Computed values

Bi3O4F (space group C2/c) | r2SCAN | distance to the convex hull: 31 meV atom⁻¹ | E_coh: 3.89 eV atom⁻¹ | ρ: 8.38 g/cm^3 | heat of formation with spin-orbit effects included: -1.337 eV atom⁻¹
Bi6FeP2O14F2 (space group C2/c, #15) | r2SCAN+U | distance to the convex hull: 67 meV atom⁻¹ | ρ: 7.25 g/cm^3 | heat of formation with spin-orbit effects included: -1.757 eV atom⁻¹
scheelite-type LiBiMo2O8 (space group I-4, #82) | r2SCAN | distance to the convex hull: 9 meV atom⁻¹ | E_coh: 5.18 eV atom⁻¹ | ρ: 5.81 g/cm^3 | heat of formation with spin-orbit effects included: -1.976 eV atom⁻¹
Mn2F7 (space group P-1) | r2SCAN+U+rVV10 | distance to the convex hull: 91 meV atom⁻¹ | ρ: 3.40 g/cm^3
ScPaTi2O8 (space group I-4, #82) | r2SCAN | distance to the convex hull: 39 meV atom⁻¹ | E_coh: 7.12 eV atom⁻¹ | ρ: 6.14 g/cm^3 | heat of formation with spin-orbit effects included: -3.584 eV atom⁻¹
Ni5HfO4(BO3)2 (space group Pnma, #62) | r2SCAN+U | distance to the convex hull: 0.0 meV atom⁻¹ | ρ: 6.17 g/cm^3 | heat of formation with spin-orbit effects included: -2.087 eV atom⁻¹
C7H12O2 (space group P21, #4) | r2SCAN+rVV10 | distance to the convex hull: 109 meV atom⁻¹ | E_coh: 4.49 eV atom⁻¹ | ρ: 1.26 g/cm^3
Mg3H5F (space group P2/m, #10) | r2SCAN | distance to the convex hull: 11 meV atom⁻¹ | E_coh: 2.81 eV atom⁻¹ | ρ: 1.75 g/cm^3